Computed values

crystal, space group, theory, volume of the conventional unit cell [Å³], number of formula units Z, volume per atom [Å³]
AlCaMgZn, "F-43m, no. 216", r²SCAN, 337.3, 4, 21.08